r2SCAN + spin-orbit coupling gives BaSr2Sn3O9 (C2, No. 5) a valence-band spin splitting of 0.00 meV and a conduction-electron spin splitting of 0.00 meV.

r2SCAN and r2SCAN+rVV10 gives Bi3AsS6 (Cmc21) a highest polar LO phonon frequency of 359 cm⁻¹.

r2SCAN+rVV10+SOC predicts that AuSbTe (C2/c, No. 15) (remark: doubtful: it includes the strain energy of another functional's geometry) has a formation enthalpy of -0.10 eV/atom.

r²SCAN gives Tb2Ni5C3 (P4/mbm, No. 127) an ε′(633 nm) of -3.0 and an imaginary dielectric function ε2(633 nm) of 14.

HSE12 gives LaYFe2CSi2 (Cm) an electronic DOS in a window of about ±0.2 eV centered on the Fermi energy of 0.225 states/eV per atom.

r2SCAN with HSE06's shift predicts that amorphous In8Ge29Si21Te42 (remark: a learned potential made the glass) has a refractive index at a wavelength of 1550 nm of 4.248.

r²SCAN gives HfTaNbC2 (Imm2, No. 44) (biaxially strained by -1% in the (001) plane) a lowest zone-centre optic mode frequency (negative when imaginary) of 124.9 cm⁻¹.

r²SCAN predicts that LiCe3S6 (Cmc2_1, No. 36) has a density of states effective mass for electrons of 22 m₀, an electron effective density of states (Nc) at room temperature of 2.6e+21 cm^-3, a CB1–CB2 separation within the CBM spin channel of 0.10 eV, a hole DOS effective mass of 28 m₀, a 300 K effective density of valence-band states NV of 3.7e+21 cm^-3 and an E(VB) − E(VB−1) in the spin channel of the valence-band maximum of 0.65 eV.

r2SCAN+rVV10 gives RbAgO (110) [I4/mmm] covered by Ni2Si (101) [Pnma] (remark: this method failed a lab check: work of separation) an interfacial work of separation of 0.862 J m⁻².

r2SCAN+rVV10 gives Mg4NiRh (P2/m, No. 10) a cell volume per atom of 16.6 Å3/atom.

HSE06 gives RbAg2SbSe4 (I-42m, No. 121) a theoretical Eg of 0.73 eV.

r²SCAN gives Bi3Al5S12 (Ia-3d, No. 230) an energy above the convex hull of 24 meV/atom, a cohesive energy per atom of 3.93 eV/atom, a mass per unit volume of 4.47 g/cc and a heat of formation with spin-orbit effects included of -0.857 eV/atom.

r2SCAN+rVV10 predicts that MgPSe3 (0001) [R-3] covered by YB6 (111) [Pm-3m] has a shortest interatomic distance across the interface of 2.99 Å and an interface dipole barrier of 0.36 eV.

r²SCAN predicts that Sc2MgH2 (I4/mmm, No. 139) has an Im ε_inter at ħω = 0.5 eV of 14, an Im ε_inter at ħω = 0.75 eV of 17, an Im ε_inter at ħω = 1 eV of 14, an Im ε_inter at ħω = 1.25 eV of 20, an Im ε_inter at ħω = 1.5 eV of 21 and an Im ε_inter at ħω = 2 eV of 17.

r²SCAN predicts that NiAs-type MgSe has a cell volume per atom of 20.6 Å3/atom.

r2SCAN+rVV10, from the Fermi surface gives LiMo2O6 (R3, No. 146) a mean plasma energy ħω_p of 4.07 eV.